DFT results

crystal  space group  system  method  Seebeck coefficient with 10¹⁹ electrons per cm³ at 600 K from the bands alone [μV/K]  conductivity mass with 10¹⁹ electrons per cm³ at 600 K [mₑ]  complexity factor with 10¹⁹ electrons per cm³ at 600 K  peak power factor with electrons at 600 K for 10 fs [μW/(cm K²)]  peak power factor with electrons at 600 K for 10 fs along the best axis [μW/(cm K²)]  ratio of the best axis's peak power factor with electrons at 600 K to the worst axis's at that doping
Ga2Te5  I4/m  temperature: 600, bands: hse06, doping: 19  Boltzmann transport at a constant relaxation time (r²SCAN's bands fitted to HSE06's, with spin-orbit coupling)  -376  0.28  6.0  49.5  56.2  1.4